When monoclinic Cu<sub>2</sub>InScO<sub>4</sub> (space group P2/m) is calculated with vdW-DF-C09, the volume of the conventional unit cell (8 atoms) is 106.5 Å³ and the volume per atom is 13.31 Å³.
When Y6LuScO2 (space group Fm-3m) is calculated with HSEsol, the volume of the conventional unit cell is 913.5 Å³ and the number of atoms in the cell is 40.
When Rh2Sb (space group Pnma) is calculated with r2SCAN, the volume of the conventional unit cell (12 atoms) is 192.8 Å³.
We ran SOGGA on Sc6Zn2HgAl3 (space group Cmmm) and found that its volume of the conventional unit cell is 453.0 Å³ and its number of atoms in the cell is 24.
We ran SevenNet-0 (machine-learned potential) on trigonal SrZn<sub>2</sub>N<sub>2</sub> (space group P-3m1) and found that its volume of the conventional unit cell (Z = 1) is 69.16 Å³.
We ran PET-OMat-S (machine-learned potential) on cubic Ti<sub>4</sub>FeS<sub>8</sub> (space group F-43m) and found that its volume of the conventional unit cell (Z = 4) is 993.9 Å³ and its volume per atom is 19.11 Å³.
We ran LDA on PuGa (space group P4/mmm) (remark: not the ground state) and found that its volume of the conventional unit cell (Z = 1) is 37.27 Å³.
When monoclinic La<sub>2</sub>NiCoO<sub>6</sub> (space group P2<sub>1</sub>/c) is calculated with r2SCAN+U, the volume of the conventional unit cell (20 atoms) is 229.6 Å³ and the volume per atom is 11.48 Å³.